Calculated properties

Calculations on SbInSe$_{2}$ (space group R$\bar{3}$m) with PET-OMAD-S (machine-learned potential) yield a unit cell volume (hexagonal axes, 12 atoms) of 314.7 Å³.

With HSE06 hybrid DFT, we obtain for CaAg$_{5}$ (space group F$\bar{4}$3m) a conventional cell volume (Z = 4) of 493.4 Å³.

With DFT (PBEsol), we obtain for AuIn$_{4}$AlTe$_{8}$ (space group P$\bar{4}$2m) a volume of the unit cell (14 atoms) of 467.9 Å³ and a volume per atom of 33.42 Å³.

Calculations on Al$_{2}$PSb (space group R3m) with r2SCAN meta-GGA yield a unit cell volume (hexagonal axes) of 297.0 Å³ and a number of formula units Z of 3.

With r2SCAN meta-GGA, we obtain for LaRh$_{4}$Ge$_{6}$ (space group I$\bar{4}$2m) a unit cell volume (Z = 2) of 393.8 Å³.

With PET-OMat-S (machine-learned potential), we obtain for Rh$_{7}$Sn (space group Fm$\bar{3}$m) a volume of the conventional unit cell (32 atoms) of 470.6 Å³.

With r2SCAN+rVV10, we obtain for Sr5AuAs2O (space group Cmc21) a unit cell volume of 985.3 Å³, a number of atoms in the cell of 36 and a volume per atom of 27.37 Å³.

With DFT (PBEsol), we obtain for Hf3Sn (space group Pm-3n) a unit-cell volume of 168.1 Å³ and a number of atoms in the cell of 8.

Calculations on ZnAl$_{2}$ (space group P$\bar{3}$m1) with PET-OMAD-S (machine-learned potential) yield a cell volume V (6 atoms) of 93.42 Å³.

Calculations on LiCaWF$_{8}$ (space group I$\bar{4}$) with r2SCAN+U yield a cell volume V (Z = 2) of 266.4 Å³ and a volume per atom of 12.11 Å³.

With r2SCAN+U, we obtain for BaGdNiFeO$_{5}$ (space group P4mm) a unit cell volume of 116.5 Å³ and a number of atoms in the cell of 9.

Calculations on NiSnO$_{2}$ (space group P6$_{3}$/mmc) with DFT-LDA (remark: not the ground state; doubtful) yield a unit cell volume of 97.19 Å³ and a number of formula units Z of 2.

With DFT-LDA, we obtain for Sn$_{2}$GeSi$_{2}$ (space group R3m) a volume of the conventional unit cell (hexagonal axes) of 752.7 Å³ and a number of formula units Z of 6.

With DFT (PBEsol), we obtain for CoV$_{2}$O$_{6}$ (space group C2/m) a unit cell volume of 223.0 Å³ and a number of formula units Z of 2.

With rev-vdW-DF2, we obtain for Ca$_{2}$Al$_{2}$Te$_{5}$ (space group P$\bar{3}$m1) a conventional cell volume of 295.5 Å³ and a number of atoms in the cell of 9.

Calculations on TaHfInC (space group P$\bar{6}$m2) with HSE06 hybrid DFT yield a cell volume (Z = 2) of 130.8 Å³ and a volume per atom of 16.35 Å³.

Calculations on Ta$_{3}$Te$_{4}$ (space group P6$_{3}$/m) with MACE-MPA-0 (machine-learned potential) yield a unit cell volume (14 atoms) of 361.6 Å³ and a volume per atom of 25.83 Å³.

With r2SCAN+rVV10, we obtain for Tl$_{2}$O$_{2}$F (space group C2/m) a unit cell volume (20 atoms) of 394.8 Å³.

Calculations on LaYAgZn (space group F$\bar{4}$3m) with r2SCAN meta-GGA yield a cell volume V (Z = 4) of 406.5 Å³ and a volume per atom of 25.41 Å³.

Calculations on W$_{2}$MoGeC$_{4}$ (space group P3m1) with HSE06 hybrid DFT yield a unit-cell volume (8 atoms) of 99.30 Å³.

Calculations on SnSiO$_{4}$ (space group Cmmm) with r2SCAN meta-GGA yield a unit cell volume of 118.6 Å³ and a number of formula units Z of 2.

With r2SCAN meta-GGA, we obtain for 3R-CuGaO$_{2}$ a unit cell volume (hexagonal axes, 12 atoms) of 130.7 Å³ and a volume per atom of 10.89 Å³.

Calculations on PNO (space group Cc) with PBEsol+D3(BJ) yield a volume of the unit cell of 141.5 Å³ and a number of atoms in the cell of 12.

Calculations on MoSn15Ge8Si7Sb (space group P1) with r2SCAN meta-GGA yield a conventional cell volume of 906.2 Å³ and a number of atoms in the cell of 32.